First-principles data

| Compound | Symmetry | Functional | Remark | Result |
|---|---|---|---|---|
| MoH | P42/mmc | PBE | - | cell volume V 38.13 Å³; number of atoms in the cell 4; volume per atom 9.532 Å³ |
| Ti4Pd4Au3 | I4/mmm, #139 | PET-OMat-S (machine-learned potential) | - | unit-cell volume (Z = 2) 358.5 Å³ |
| CsRbSi2Te4 | Fmm2, #42 | r2SCAN | - | cell volume 2816 Å³; number of atoms in the cell 64; volume per atom 44.00 Å³ |
| rhombohedral Al4C3 | - | AM05 | - | volume of the conventional unit cell (hexagonal axes) 240.9 Å³; number of formula units Z 3 |
| BaNa6As | R-3m | r2SCAN | - | unit-cell volume (hexagonal axes) 837.5 Å³; number of atoms in the cell 24 |
| ordered Si0.5Ge0.25Sn0.25 | Fmm2, #42 | HSE06 | - | volume of the conventional unit cell 405.6 Å³; number of atoms in the cell 16 |
| cubic CuSe2 | - | r2SCAN | - | conventional cell volume 230.6 Å³; number of formula units Z 4 |
| PtCuAl6 | P4/mmm, #123 | r2SCAN | - | unit cell volume 117.7 Å³; number of atoms in the cell 8 |
| rutile TiO2 | P42/mnm | LDA+U | - | volume of the conventional unit cell (6 atoms) 62.09 Å³ |
| KTlPb2Cl6 | R3, #146 | AM05 | - | cell volume (hexagonal axes) 1006 Å³; number of formula units Z 3 |
| NaLiTiMoO6 | R3, #146 | PET-MAD-S 1.6+D3(BJ) (machine-learned potential) | - | unit cell volume (hexagonal axes) 321.0 Å³; number of formula units Z 3 |
| CeAgO | P4/nmm, #129 | MACE-MPA-0 (machine-learned potential) | - | cell volume (Z = 2) 122.1 Å³ |
| Li3ClI2 | Imm2 | PBEsol | - | conventional cell volume (Z = 2) 333.5 Å³ |
| CuPt | P4/mmm, #123 | r2SCAN | - | cell volume 27.02 Å³; number of formula units Z 1 |
| CsKBr2 | Fm-3m, #225 | r2SCAN | - | cell volume V 584.9 Å³; number of formula units Z 4 |
| La4SbAs3 | Pm-3m | PET-MAD-S 1.6 (machine-learned potential) | - | unit cell volume 245.5 Å³; number of formula units Z 1 |
| CsGaOCl2 | Pbcm | r2SCAN | - | volume of the unit cell 532.6 Å³; number of atoms in the cell 20; volume per atom 26.63 Å³ |
| LiPbBr3 | Pm-3m, #221 | r2SCAN | - | unit cell volume (5 atoms) 204.7 Å³ |
| SrYAuTe3 | Pnma | r2SCAN+rVV10 | - | volume of the unit cell 725.8 Å³; number of formula units Z 4 |
| TiNi2Cu | Fm-3m, #225 | EAM (force field) | - | cell volume 209.3 Å³; number of atoms in the cell 16 |
| Ba2ScAuS6 | Fm-3m, #225 | PBEsol | - | cell volume 925.3 Å³; number of atoms in the cell 40; volume per atom 23.13 Å³ |
| Ba3SeO6 | R-3, #148 | r2SCAN+rVV10 | - | unit cell volume (hexagonal axes) 469.2 Å³; number of formula units Z 3 |
| Zr4Se3S | C2, #5 | PBEsol | - | volume of the conventional unit cell 302.6 Å³; number of formula units Z 2 |
| Ru3Ir | P-6m2, #187 | PBEsol | - | unit cell volume 54.00 Å³; number of formula units Z 1 |
| Ag4GeSe2S2 | P-421m, #113 | SevenNet-0 (machine-learned potential) | - | unit cell volume 418.1 Å³; number of formula units Z 2 |
| In2ZnGeN4 | I-4, #82 | LDA | - | cell volume (Z = 2) 207.1 Å³; volume per atom 12.94 Å³ |
| LiCuIn2Se2S2 | C2, #5 | PET-OMAD-S+D3(BJ) (machine-learned potential) | - | unit cell volume 355.1 Å³; number of atoms in the cell 16 |
| ordered GaAs0.75Sb0.25 | R3m, #160 | LDA | - | unit cell volume (hexagonal axes, 24 atoms) 566.5 Å³; volume per atom 23.60 Å³ |
| C4H4GaI3N2 | P-1, #2 | LDA | - | cell volume 501.4 Å³; number of atoms in the cell 28 |
| TeO2 | Fdd2, #43 | PET-OMat-S+D3(BJ) (machine-learned potential) | doubtful: it relaxed to a cell whose proportions differ from the given one's by over 8% | unit cell volume 370.1 Å³; number of formula units Z 8 |
| ZrTi2Se6 | P-3m1 | LDA | - | volume of the conventional unit cell 191.0 Å³; number of atoms in the cell 9 |
| NaLaZr2O6 | Amm2, #38 | PBE | - | unit cell volume (Z = 2) 287.0 Å³; volume per atom 14.35 Å³ |